Crystal  Space group  Case  Method  Result
Fr2USe3  Cmcm, no. 63  -  r2SCAN+rVV10  formation energy -1.48 eV per atom
TlAgSeCl6  P312, no. 149  -  r2SCAN+rVV10  Vzz at the Tl nucleus -2.45 ×10²¹ V/m²; asymmetry parameter η of the Tl EFG tensor 0.00; Vzz at the Ag nucleus 2.31 ×10²¹ V/m²; asymmetry parameter η of the Ag EFG tensor 0.00; Vzz at the Se nucleus 0.34 ×10²¹ V/m²; asymmetry parameter η of the Se EFG tensor 0.00
AgNCO  P21/m, no. 11  -4.5% uniaxial strain along [100], other dimensions held  PET-MAD-S 1.6+D3(BJ) (machine-learned potential)  min. optical phonon freq. at Γ (imag. as negative) 36.68 cm-1
C14H10Cl2O2  P-1, no. 2  -  r2SCAN+rVV10  occupation n_2p per C atom 2.7; mean energy of the filled carbon 2p states measured from the valence band edge -4.55 eV; occupation n_1s per H atom 0.6; mean energy of the filled hydrogen 1s states measured from the valence band edge -5.50 eV; occupation n_2p per O atom 4.7; mean energy of the filled oxygen 2p states measured from the valence band edge -3.96 eV
MnAlO(PO4)  P21/c, no. 14  -  r2SCAN+U  Al quadrupolar coupling constant CQ (absolute value) 5.46 MHz; maximum aluminum nuclear quadrupole resonance (NQR) frequency 1.58 MHz; Vzz at the P nucleus 1.25 ×10²¹ V/m²; asymmetry parameter η of the P EFG tensor 0.12
(VO)2F4·3H2O  C2/c, no. 15  -  r2SCAN+U+rVV10  Vzz at the V nucleus 2.42 ×10²¹ V/m²; asymmetry parameter η of the V EFG tensor 0.16; V quadrupolar coupling constant CQ (absolute value) 3.04 MHz; maximum vanadium nuclear quadrupole resonance (NQR) frequency 0.650 MHz
Ag2PbGeCl6  R3, no. 146  -  HSE06+BSE  binding energy of the lowest Q = 0 exciton 0.797 eV; refractive index n at 589 nm with electron-hole interaction 2.185
Ag3Al5  R3m  spin-orbit: if heavy  r2SCAN with the coupling to phonons  electronic heat capacity coefficient calculated with r2SCAN, after any correction for spin-orbit interaction 6.82 mJ/(mol K²)